At the PET-MAD-S 1.6 (machine-learned potential) level, In3P2As (No. 139) shows a volume of the unit cell of 257.6 Å³ and a number of atoms in the cell of 12. At the PET-OMAD-S (machine-learned potential) level, CdGeAs2 (No. 39) shows a unit-cell volume of 805.8 Å³ and a number of formula units Z of 8.